DFT-r2SCAN gives RuCuF6 in P-1 an effective valence band density of states (300 K) of 2.5e+20 cm⁻³, a separation of the two highest valence bands in the VBM spin channel of 0.47 eV and a separation of the valence-band edges of the two spin channels of 0.77 eV.
r2SCAN+U gives CaV2HP3O12 in P21/c a NN H–O separation of 1.01 Å, a NN P–O separation of 1.49 Å, a NN V–O separation of 1.94 Å and a NN Ca–O separation of 2.36 Å.
r2SCAN+SOC predicts that holes in Y2CaTe4 in P2/m (remark: The undoped crystal's own electrons and holes change the coefficient by 10 μV/K or more up to 10¹⁹ per cm³ at 900 K, and the second set's often at heavier doping and lower temperature too. Those values hang on the gap, and on giving electrons and holes the same relaxation time. r2SCAN usually makes a gap too narrow. HSE06 gives these bands a gap of 0.90 eV) has a largest ratio of power factor to scattering time at room temperature with a thermopower of at least 100 μV/K in magnitude of 3.8 ×10¹⁰ W/(m K² s).
r2SCAN with HSE06 band edges gives chlorine incorporated on the oxygen sublattice in normal spinel dimagnesium titanate in Fd-3m (remark: further charges may be stable) a ZPL energy for hole capture by the 0 charge state of 4.11 eV, a relaxation energy for hole capture in charge state 0 of 0.95 eV, an avg. phonon energy (h⁺ capture at q = 0) of 76 meV, a lower-bound estimate of the Huang–Rhys parameter S for hole trapping in charge state 0 of 12.4, a classical barrier height Eb for nonradiative h⁺ capture at q = 0 of 2.62 eV and an emission maximum assuming radiative hole capture by a center of charge 0 of 3.16 eV.